Simulation summary

rhombohedral La₂GeI₂ (R-3m) by r²SCAN+rVV10 => centre of gravity of the occupied Ge 4p states with respect to the top of the valence band -0.53 eV, I 5p electron count per atom (filled states) 5.3, centre of gravity of the occupied I 5p states with respect to the top of the valence band -3.06 eV
orthorhombic KPdPuS₃ (Cmcm) by DFT (r2SCAN) => centre of gravity of the occupied Pu 5f states with respect to the top of the valence band -1.32 eV, S 3p electron count per atom (filled states) 4.5, centre of gravity of the occupied S 3p states with respect to the top of the valence band -3.02 eV
tetragonal BaLa₂MnS₅ (I4/mcm) by DFT (r2SCAN) => centre of gravity of the occupied Mn 3d states with respect to the top of the valence band -2.51 eV, S 3p electron count per atom (filled states) 4.9, centre of gravity of the occupied S 3p states with respect to the top of the valence band -2.35 eV
CaAgBiTe3 (P21/m) by r²SCAN+rVV10 => centre of gravity of the occupied Te 5s states with respect to the top of the valence band -10.84 eV, Te 5p electron count per atom (filled states) 4.8, centre of gravity of the occupied Te 5p states with respect to the top of the valence band -2.32 eV
rhombohedral BaGa₂I₆ (R3) by r²SCAN+rVV10 => centre of gravity of the occupied I 5p states with respect to the top of the valence band -1.58 eV
monoclinic RbTlOsCl₆ (C2) by r²SCAN+rVV10 => centre of gravity of the occupied Os 5d states with respect to the top of the valence band -3.48 eV, Cl 3p electron count per atom (filled states) 5.4, centre of gravity of the occupied Cl 3p states with respect to the top of the valence band -3.29 eV
monoclinic C₁₂H₈Br₂S (Pc) by r²SCAN+rVV10 => centre of gravity of the occupied Br 4p states with respect to the top of the valence band -3.57 eV
CsLuMnSe3 (Cmcm) by r²SCAN+rVV10 => centre of gravity of the occupied Mn 3d states with respect to the top of the valence band -2.44 eV, Se 4p electron count per atom (filled states) 4.9, centre of gravity of the occupied Se 4p states with respect to the top of the valence band -2.05 eV